Calculated properties

crystal; space group; case; functional; result
BaAlGeH; P3m1; at 600 K; DFT-r2SCAN; "cubic forces at classical thermal displacements percent of harmonic 28; tunnelling percent of conductivity 2"
La3In2Ga3O12; Ia-3d; at 600 K; DFT-r2SCAN; "cubic forces at classical thermal displacements percent of harmonic 23; four phonon percent of heat carrying phonons scattering 6; tunnelling percent of conductivity 26"
CaLaCoNbO6; Pc; at 300 K; r²SCAN+U; "cubic forces at classical thermal displacements percent of harmonic 15; four phonon percent of heat carrying phonons scattering 6; tunnelling percent of conductivity 18"
Ba2Zr7O16; R-3; at 600 K; DFT-r2SCAN; "cubic forces at classical thermal displacements percent of harmonic 19; four phonon percent of heat carrying phonons scattering 8; tunnelling percent of conductivity 32"
BaBiO(BO3); C2/m; at 300 K; DFT-r2SCAN; "cubic forces at classical thermal displacements percent of harmonic 15; four phonon percent of heat carrying phonons scattering 10; tunnelling percent of conductivity 14"
In2CrVO6; R3; at 300 K; r²SCAN+U; "cubic forces at classical thermal displacements percent of harmonic 16; four phonon percent of heat carrying phonons scattering 4; tunnelling percent of conductivity 3"
MnTiGeO6; P42nm; at 300 K; r²SCAN+U; "cubic forces at classical thermal displacements percent of harmonic 13; four phonon percent of heat carrying phonons scattering 3; tunnelling percent of conductivity 4"
Ga2Si2O7; P21/c; at 600 K; DFT-r2SCAN; "cubic forces at classical thermal displacements percent of harmonic 18; four phonon percent of heat carrying phonons scattering 11; tunnelling percent of conductivity 13"
AgMnSnS4; Imma; at 300 K; DFT-r2SCAN; "cubic forces at classical thermal displacements percent of harmonic 20; four phonon percent of heat carrying phonons scattering 9; tunnelling percent of conductivity 9"
AlSiSe3; P-31m; at 300 K; r²SCAN+rVV10; "cubic forces at classical thermal displacements percent of harmonic 15; four phonon percent of heat carrying phonons scattering 4; tunnelling percent of conductivity 3"
Hf5Te4; I4/m; at 600 K; DFT-r2SCAN; "cubic forces at classical thermal displacements percent of harmonic 22; four phonon percent of heat carrying phonons scattering 6; tunnelling percent of conductivity 7"
Ba2OBr2; Ibam; at 300 K; r²SCAN+rVV10; "cubic forces at classical thermal displacements percent of harmonic 21; four phonon percent of heat carrying phonons scattering 12; tunnelling percent of conductivity 12"
CaTi2O4-type MgCr2O4; -; at 300 K; r²SCAN+U; "cubic forces at classical thermal displacements percent of harmonic 13; four phonon percent of heat carrying phonons scattering 12; tunnelling percent of conductivity 4"
Zn2Ni3O8; P63mc; at 600 K; r²SCAN+U; "cubic forces at classical thermal displacements percent of harmonic 19; four phonon percent of heat carrying phonons scattering 8; tunnelling percent of conductivity 8"
zircon-type HfSiO4; -; at 300 K; DFT-r2SCAN; "cubic forces at classical thermal displacements percent of harmonic 12; four phonon percent of heat carrying phonons scattering 3; tunnelling percent of conductivity 2"
Ga4Sb3As; P-43m; at 600 K; r²SCAN+rVV10; "cubic forces at classical thermal displacements percent of harmonic 24; four phonon percent of heat carrying phonons scattering 23; tunnelling percent of conductivity 2"
CaY2O4; Fd-3m; at 300 K; DFT-r2SCAN; "cubic forces at classical thermal displacements percent of harmonic 15; four phonon percent of heat carrying phonons scattering 3; tunnelling percent of conductivity 3"
NiHfF6; R-3; at 600 K; r²SCAN+U; "cubic forces at classical thermal displacements percent of harmonic 28; four phonon percent of heat carrying phonons scattering 25; tunnelling percent of conductivity 22"
Y2AgAuO4; P-6m2; at 600 K; DFT-r2SCAN; "cubic forces at classical thermal displacements percent of harmonic 27; four phonon percent of heat carrying phonons scattering 23; tunnelling percent of conductivity 5"
Ba2TaN3; C2/c; at 300 K; DFT-r2SCAN; "cubic forces at classical thermal displacements percent of harmonic 15; four phonon percent of heat carrying phonons scattering 10; tunnelling percent of conductivity 17"
Ba3GeO5; P4/ncc; at 300 K; DFT-r2SCAN; "cubic forces at classical thermal displacements percent of harmonic 17; four phonon percent of heat carrying phonons scattering 19; tunnelling percent of conductivity 35"
CrBON; Pmc21; at 300 K; DFT-r2SCAN; "cubic forces at classical thermal displacements percent of harmonic 12; four phonon percent of heat carrying phonons scattering 5; tunnelling percent of conductivity 1"
Ta5B6; Cmmm; at 600 K; DFT-r2SCAN; "cubic forces at classical thermal displacements percent of harmonic 14; four phonon percent of heat carrying phonons scattering 7; tunnelling percent of conductivity 2"
Cd3ZnO4; P-43m; at 300 K; DFT-r2SCAN; "cubic forces at classical thermal displacements percent of harmonic 24; four phonon percent of heat carrying phonons scattering 16; tunnelling percent of conductivity 3"
ZnSnP2; P-4m2; at 600 K; DFT-r2SCAN; "cubic forces at classical thermal displacements percent of harmonic 23; four phonon percent of heat carrying phonons scattering 30; tunnelling percent of conductivity 0.00"
CuFeCr4Se4S4; F-43m; at 600 K; DFT-r2SCAN; "cubic forces at classical thermal displacements percent of harmonic 24; four phonon percent of heat carrying phonons scattering 14; tunnelling percent of conductivity 7"
Mg3InGaO6; R3m; at 300 K; DFT-r2SCAN; "cubic forces at classical thermal displacements percent of harmonic 17; four phonon percent of heat carrying phonons scattering 9; tunnelling percent of conductivity 1"
Mg2VSbO6; R3; at 600 K; DFT-r2SCAN; "cubic forces at classical thermal displacements percent of harmonic 21; four phonon percent of heat carrying phonons scattering 6; tunnelling percent of conductivity 12"
Sr3Bi2Se6; R-3m; at 300 K; r²SCAN+rVV10; "cubic forces at classical thermal displacements percent of harmonic 21; four phonon percent of heat carrying phonons scattering 10; tunnelling percent of conductivity 15"
Bi12SiO20; I23; at 300 K; DFT-r2SCAN; "cubic forces at classical thermal displacements percent of harmonic 16; four phonon percent of heat carrying phonons scattering 36; tunnelling percent of conductivity 64"
Mg4TeSe2S; P-4m2; at 300 K; r²SCAN+rVV10; "cubic forces at classical thermal displacements percent of harmonic 21; four phonon percent of heat carrying phonons scattering 12; tunnelling percent of conductivity 1"
Mg3In2S6; R3; at 300 K; r²SCAN+rVV10; "cubic forces at classical thermal displacements percent of harmonic 21; four phonon percent of heat carrying phonons scattering 8; tunnelling percent of conductivity 3"